We ran DFT (PBEsol) on TiFePt₂ (#139) and found that its unit cell volume (8 atoms) is 112.1 Å³ and its volume per atom is 14.02 Å³.
We ran DFT-LDA on ScB₂N₃ (#193) and found that its unit cell volume (Z = 2) is 159.9 Å³ and its volume per atom is 13.33 Å³.
When Co8P8Te5Se3 (P1) is calculated with SevenNet-0 (machine-learned potential), the unit cell volume (24 atoms) is 383.4 Å³ and the volume per atom is 15.97 Å³.
When PdIrGeSi (#31) is calculated with PET-OMat-S (machine-learned potential), the unit cell volume is 124.2 Å³ and the number of atoms in the cell is 8.
We ran r2SCAN meta-GGA on Na₁₈PdO₈ (#162) and found that its unit cell volume is 404.5 Å³ and its number of atoms in the cell is 27.
When Zn4GeO6 (P3) is calculated with r2SCAN meta-GGA, the unit cell volume (Z = 1) is 143.9 Å³.
When KIrF₆ (#166) is calculated with r2SCAN meta-GGA, the unit cell volume (hexagonal axes) is 360.4 Å³, the number of atoms in the cell is 24 and the volume per atom is 15.02 Å³.
When orthorhombic GdAlO₃ is calculated with BLYP, the unit cell volume is 219.0 Å³ and the number of atoms in the cell is 20.